Simulation summary

InAlPBi [P-4m2]; SG4; volume of the unit cell (8 atoms) 224.3 Å³; volume per atom 28.04 Å³
W2HfS6 [P3m1]; LDA; cell volume V (Z = 1) 158.9 Å³; volume per atom 17.65 Å³
Ni2InSb [Pmn2_1]; GGA-PBE; unit-cell volume (Z = 2) 136.3 Å³
B1 potassium fluoride; GGA-PBE; cell volume V 158.6 Å³; number of formula units Z 4; volume per atom 19.83 Å³
Sn3CdSSe3 [R3m]; HSE (remark: doubtful: the cells may differ in a second way, such as a distortion that only some of them made, so their differences needn't come from the stated change); unit cell volume (hexagonal axes, Z = 3) 612.3 Å³
La2SnSe [I4_1/amd]; r2SCAN+rVV10; volume of the conventional unit cell (16 atoms) 510.7 Å³
Fe2O [P-3m1]; GGA-PBEsol; unit cell volume 30.54 Å³; number of formula units Z 1
Mg4Sn2SiGeN8 [P1]; GGA-PBEsol; volume of the unit cell 200.2 Å³; number of formula units Z 1
KAlRu2O6 [Imm2]; GGA-PBEsol; cell volume V (20 atoms) 213.1 Å³; volume per atom 10.65 Å³
HfZrO4 (HZO) [Cmmm]; MACE-MPA-0+D3(BJ) (machine-learned potential); unit cell volume 154.3 Å³; number of atoms in the cell 12
Rb2CaMgSb2 [P-4m2]; HSE; unit-cell volume (6 atoms) 225.2 Å³
pyrite FeS2 [Pa-3]; GGA-PBE; conventional cell volume 158.5 Å³; number of atoms in the cell 12
GdScO3 [Pnma]; PET-OMat-S (machine-learned potential); volume of the conventional unit cell (Z = 4) 255.9 Å³
HgZnTe2 [P3m1]; vdW-DF3-opt1; volume of the conventional unit cell 253.5 Å³; number of atoms in the cell 8; volume per atom 31.69 Å³
LiV2O4 [P21/m]; GGA-PBE; unit cell volume 154.9 Å³; number of formula units Z 2; volume per atom 11.07 Å³
Al4HfZrO10 [Amm2]; GGA-PBEsol; conventional cell volume (32 atoms) 354.2 Å³